r2SCAN gives Pt2Rh3Ca8 (Cmmm) a R at λ = 450 nm of 44 %, a R at λ = 550 nm of 55 %, a R at λ = 633 nm of 56 % and a R at λ = 650 nm of 57 %.

r2SCAN gives Zn2IrRh (Cm) a R at λ = 450 nm of 62 %, a R at λ = 550 nm of 61 %, a R at λ = 633 nm of 59 % and a R at λ = 650 nm of 59 %.

r2SCAN gives PtPd2Ba (R-3m) a R at λ = 450 nm of 51 %, a R at λ = 550 nm of 54 %, a R at λ = 633 nm of 52 % and a R at λ = 650 nm of 52 %.

r2SCAN predicts that BiSc4P2 (Cmcm) has a R at λ = 450 nm of 41 %, a R at λ = 550 nm of 42 %, a R at λ = 633 nm of 40 % and a R at λ = 650 nm of 39 %.

r2SCAN predicts that ZnRh3La2Sb4 (P-4m2) has a R at λ = 450 nm of 45 %, a R at λ = 550 nm of 44 %, a R at λ = 633 nm of 45 % and a R at λ = 650 nm of 45 %.

r2SCAN predicts that SnInIrBa (R3m) has a R at λ = 450 nm of 37 %, a R at λ = 550 nm of 50 %, a R at λ = 633 nm of 57 % and a R at λ = 650 nm of 58 %.

r2SCAN gives Sc3OsO (Cmcm) a R at λ = 450 nm of 49 %, a R at λ = 550 nm of 45 %, a R at λ = 633 nm of 45 % and a R at λ = 650 nm of 46 %.

r2SCAN gives InPd2Ba2 (C2/c) a R at λ = 450 nm of 45 %, a R at λ = 550 nm of 49 %, a R at λ = 633 nm of 56 % and a R at λ = 650 nm of 57 %.